DFT results

r2SCAN+rVV10 predicts that LiAc3GeTe3 [I4132] has a net moment per formula unit of 0.00 μB. r2SCAN predicts that Nd2Rh2Al intermetallic [Cmce] (remark: 4f moments left out) has a net moment per formula unit of 0.00 μB. r2SCAN+rVV10 predicts that the sodium lithium tin oxide Na4Li2SnO5 [I4mm] has a net moment per formula unit of 0.00 μB. r2SCAN+rVV10 gives the tantalum lead sulfide Ta2Pb15S3 [P-6m2] a net moment per formula unit of 0.00 μB. r2SCAN+rVV10 gives the terbium iron oxide TbFeO3 [Pnma] (remark: in its own antiferromagnetic order; 4f moments left out) a net moment per formula unit of 0.00 μB. r2SCAN gives the calcium iron tantalum nitride CaFeTa2N4 [Cmcm] a net moment per formula unit of 0.00 μB. HSEsol predicts that C15 HfCo2 [Fd-3m] (remark: in its own antiferromagnetic order) has a net moment per formula unit of 0.00 μB. r2SCAN+rVV10 predicts that B4 MgS has a net moment per formula unit of 0.00 μB. r2SCAN gives MnNi2Au [Pmm2] (remark: another spin order may be lower) a net moment per formula unit of 5.31 μB. r2SCAN predicts that ThPtGa intermetallic [P-62m] has a net moment per formula unit of 0.00 μB. HSE06 gives KSbO3 [Fd-3m] a net moment per formula unit of 0.00 μB. r2SCAN+U gives the beryllium cobalt oxide Be5Co3O8 [C2] a net moment per formula unit of 0.00 μB. r2SCAN+U predicts that the sodium vanadium oxide NaV4O8 [Cm] has a net moment per formula unit of 5.00 μB. r2SCAN predicts that Hf3ZrOs4 intermetallic [I4/mmm] has a net moment per formula unit of 0.00 μB. PBE predicts that cubic perovskite CsPbI3 has a net moment per formula unit of 0.00 μB. vdW-DF-cx predicts that α-VIr [Cmmm] has a net moment per formula unit of 0.00 μB. r2SCAN gives BaCu3SbO5 [P4/nmm] a net moment per formula unit of 0.00 μB. PBE0 gives TiOCl [Pmmn] (remark: in its own antiferromagnetic order) a net moment per formula unit of 0.00 μB. HSE06 gives the manganese iron cobalt germanide MnFe5CoGe [Pm] (remark: another spin order may be lower) a net moment per formula unit of 18.84 μB. r2SCAN gives CrB-type YGe a net moment per formula unit of 0.00 μB. HSE06 predicts that the sodium lithium ruthenium oxide Na4LiRuO4 [C2] (remark: another spin order may be lower) has a net moment per formula unit of 3.0 μB. rev-vdW-DF2 predicts that Hf2VS4Se2 [P3m1] (remark: another spin order may be lower) has a net moment per formula unit of 0.92 μB. PBE predicts that CoCu [Cmmm] (remark: another spin order may be lower) has a net moment per formula unit of 1.60 μB. r2SCAN gives Pb(N3)Br [Pnma] a net moment per formula unit of 0.00 μB. r2SCAN gives K5(CN2)3 [Im-3m] a net moment per formula unit of 1.00 μB. optB86b-vdW predicts that FePtPdNi intermetallic [Pmmm] has a net moment per formula unit of 4.59 μB. r2SCAN+U predicts that Cu3Mn2F12·12H2O [P-1] has a net moment per formula unit of 5.00 μB. r2SCAN predicts that the tantalum telluride TaTe [Pnma] has a net moment per formula unit of 0.00 μB. r2SCAN+rVV10 predicts that Re3Pt12Ni intermetallic [P4/mmm] (remark: another spin order may be lower) has a net moment per formula unit of 6.88 μB. r2SCAN+U+rVV10 gives Sr5CuO3(O2)3 [P2/c] a net moment per formula unit of 0.00 μB. LAK gives half-Heusler LiMgP [F-43m] a net moment per formula unit of 0.00 μB. r2SCAN+SOC gives FeAu [Pm-3m] (remark: not the ground state) a net moment per formula unit of 3.23 μB.